Bi2PdMg2 (Ibam) was studied in r2SCAN, where its Im ε_inter at ħω = 0.5 eV equals 54, its Im ε_inter at ħω = 0.75 eV equals 36, its Im ε_inter at ħω = 1 eV equals 28, its Im ε_inter at ħω = 1.25 eV equals 22, its Im ε_inter at ħω = 1.5 eV equals 16 and its Im ε_inter at ħω = 2 eV equals 5.9. Within r2SCAN+rVV10, BiYCa (I4/mmm) is found to have an Im ε_inter at ħω = 3 eV of 13 and an Im ε_inter at ħω = 5 eV of 9.0.